## C2H2N2S2 in Pbca, at 4.5 GPa
HSE06+D3(BJ) results
remark: doubtful: the cells may differ in a second way, such as a distortion that only some of them made, so their differences needn't come from the stated change
calculated Eg: 3.6 eV

## monoclinic BiAsO₃ in P2₁/c, temperature: 300 K
r2SCAN+rVV10 results
frequency at 50% cumulative lattice thermal conductivity for 100 nm grains: 49 cm^-1
frequency at 90% cumulative lattice thermal conductivity for 100 nm grains: 191 cm^-1

## Hf3Mn2Pd in P4/mmm, -2% biaxial strain in the (110) plane
GGA-PBEsol results
mean atomic volume: 16 Å3/atom

## cubic MgY₃N in Pm3̄m
TM results
calculated Eg: 0.0 eV

## CaAu2F8 in P4/mcc
r²SCAN results
high-frequency dielectric constant ε∞: 2.42
phonon contribution to the static permittivity: 1.93
index of refraction (n): 1.56
linear birefringence: 0.051
below-bandgap Fresnel reflectance: 0.047
electronic polarizability αe: 13.6 Å³ per formula unit

## monoclinic Ba₂Sr₃Sb₄ in P2₁/c, (010) facet, Ba-terminated, with Sr beneath
r2SCAN+rVV10 results
mean of the two principal surface stresses (tension positive): 0.0 N/m

## tetragonal La₃Y₂Mg in P4/mmm
r²SCAN results
average Bader volume per La atom: 35.8 Å3
average Bader volume per Y atom: 35.8 Å3
average Bader volume per Mg atom: 29.1 Å3

## monoclinic gallium orthovanadate in P2/c, at the lattice parameters of GaTaO₄
MACE-MPA-0 (machine-learned potential) results
lowest ω_opt(Γ) (< 0 if imaginary): 37.55 cm^-1

## CaScAl2 in P4/mmm
r²SCAN results
ε2^inter(3 eV): 13
ε2^inter(5 eV): 4.7

## tetragonal MgTaIr₂ in I4/mmm, (101) facet, Mg-terminated, with Ir beneath
r²SCAN results
work function: 3.6 eV

## tetragonal BaCaRh₂N₂ in P4̄m2
r²SCAN results
volume-normalized absorption cross section of a small nanosphere in water (400–700 nm): 28 μm²/μm³
volume-normalized absorption cross section of a small nanosphere in water (700–1350 nm): 6.6 μm²/μm³

## tetragonal SrMg₂Sn₂ in P4/nmm, neutral Srᵢ, supercell of 30 atoms
HSE06 results
density of electronic states g(E) within roughly 0.4 eV on either side of the Fermi level: 0.137 states/eV per atom

## ScTiCr4 in I-4m2
r²SCAN results
remark: With all its spins parallel, the crystal lies 63 meV per spin above this order in r2SCAN, which is far less than in the model. So its spins don't follow the model, and none of these values can be relied on
average on-site plus induced spin moment μs per Cr: 1.72 μB

## Sr2Zn2As3 in C2/m, electrons
r2SCAN with spin–orbit coupling results
remark: The undoped crystal's own electrons and holes change the coefficient by 10 μV/K or more up to 10¹⁹ per cm³ at 600 K and up to 10²⁰ at 900 K, and the second set's often at heavier doping and lower temperature too. Those values hang on the gap, and on giving electrons and holes the same relaxation time. r2SCAN usually makes a gap too narrow. HSE06 gives these bands a gap of 0.65 eV
Seebeck coefficient at 900 K and a carrier concentration of 1e+19 cm⁻³: -100 μV K⁻¹
Seebeck coefficient at 900 K and a carrier concentration of 1e+20 cm⁻³: -184 μV K⁻¹
Seebeck coefficient at 900 K and a carrier concentration of 1e+21 cm⁻³: -45 μV K⁻¹

## KPr(SO4)2 in P-1, neutral O vacancy, site 2i at 0.17 0.88 0.1, O-rich
r²SCAN results
defect formation energy (no ionic relaxation): 3.43 eV
change in total magnetic moment excluding 4f moments: 0.0 μB

## orthorhombic strontium hafnium oxide in Cmcm, (010) facet, Sr₂O₂-terminated, with O beneath, from the bulk band edges
HSE06 results
surface electron affinity: -0.5 eV

## monoclinic ScHfIr₂ in C2/m
r²SCAN results
unit-cell parameter a: 6.241 Å
b lattice parameter: 6.983 Å
unit cell dimension c: 3.118 Å
D_calc: 14.86 g/cc
nearest-neighbor distance averaged over all atoms: 2.812 Å
average distance from Hf to its 14 nearest neighbors: 2.997 Å

## hexagonal Mn₄Sb₃Te in P6̄m2, (112̄3) facet
r²SCAN results
surface energy γ: 0.7 J m-2

## a-Ge₀.₈₇Si₀.₁₃O₂
r2SCAN+rVV10 results
remark: a learned potential made the glass
mean Born charge of Ge: 3.24 e
mean Born charge of O: -1.63 e
mean Born charge of Si: 3.33 e

## tetragonal Mg₂TaPd₃ in P4/mmm
r²SCAN results
D_calc: 9.651 g/cc
nearest-neighbor distance averaged over all atoms: 2.754 Å
average distance from Pd to its 12 nearest neighbors: 2.820 Å

## YScMg14 in P4/mmm
r²SCAN results
unscreened free-carrier plasma energy ħω_p: 4.64 eV
smallest principal Drude plasma energy ħω_p: 4.02 eV
first (lowest) plasmon energy: 11.11 eV
localised surface plasmon Q factor (−ε1/ε2) for 633 nm light: 1.1
solar absorptance of an opaque sample: 24 %
light transmittance τv of a 10 nm layer: 24 %

## monoclinic Ba₂SrNbO₆ in P2₁/c
r²SCAN results
average Bader volume per Ba atom: 24.0 Å3
average Bader volume per Sr atom: 15.9 Å3
average Bader volume per Nb atom: 8.8 Å3
average Bader volume per O atom: 15.2 Å3

## orthorhombic KCuNpS₃ in Cmcm, temperature: 300 K
r²SCAN results
phonon thermal conductivity (κph): 2.9 W/(m·K)
lattice thermal conductivity κ_pure of isotopically pure material: 2.9 W/(m·K)
lattice thermal conductivity of a polycrystal with 100 nm grains: 2.0 W/(m·K)
lattice thermal diffusivity αL: 1.8 mm²/s
isochoric volumetric heat capacity: 1.63 MJ/(m³ K)
mode-heat-capacity-weighted average anharmonic linewidth as a percentage of frequency: 2.8

## trigonal Bi₄Se₅ in P3̄m1
r²SCAN results
mean atomic volume: 31 Å3/atom

## rhombohedral Ca₂YBiO₆ in R3̄
r²SCAN results
modulus of elasticity in shear: 67.8 GPa
elastic modulus (E): 172 GPa
Poisson coefficient: 0.27
D_calc: 5.51 g/cc
modulus of hydrostatic compression: 121 GPa
AU: 0.17

## tetragonal Zr₃AgZn₂ in P4/mmm, Hf_Zr (13-fold site), 1/12 substitution
HSE06 results
remark: doubtful: it relaxed to a cell whose proportions differ from the given one's by over 8%
density of electronic states g(E) within roughly 0.4 eV on either side of the Fermi level: 0.525 states/eV per atom

## hexagonal lanthanum fluoroselenide in P6₃/mmc, Vac_La
HSE06 results
double donor level (2+/+) above Ev: 0.05 eV
double donor level (2+/+) below Ec: 2.58 eV
transition level (+/3-) above Ev: 1.13 eV
transition level (+/3-) below Ec: 1.49 eV

## Mg8IrCu2 in C2/m
r²SCAN results
ε2^inter(0.5 eV): 101
ε2^inter(0.75 eV): 69
ε2^inter(1 eV): 44
ε2^inter(1.25 eV): 28
ε2^inter(1.5 eV): 20
ε2^inter(2 eV): 16

## Eu5Si3 in I4/mcm
r²SCAN results
elastic constant C11: 82.0 GPa
elastic constant C12: 21.6 GPa
elastic constant C13: 26.1 GPa
elastic constant C33: 49.8 GPa
elastic constant C44: 30.1 GPa
elastic constant C66: 31.8 GPa

## orthorhombic CsCmGeS₄ in P2₁2₁2₁
r2SCAN+rVV10 results
mean Bader charge on cesium atoms: 0.84 e
average QTAIM charge on Cm: 1.89 e
mean Bader charge on germanium atoms: 1.40 e
mean Bader charge on sulfur atoms: -1.03 e

## tetragonal FeCo₃ in P4/mmm
r²SCAN results
D_calc: 8.71 g/cc

## tetragonal CoFeAlO₄ in P4₁22
r2SCAN+U results
rms displacement of Co along c at 298 K: 0.067 Å
rms vibrational amplitude of cobalt in a direction perpendicular to c at 298 K: 0.066 Å
rms displacement of Fe along c at 298 K: 0.065 Å
rms vibrational amplitude of iron in a direction perpendicular to c at 298 K: 0.064 Å
rms displacement of Al along c at 298 K: 0.061 Å
rms vibrational amplitude of aluminum in a direction perpendicular to c at 298 K: 0.061 Å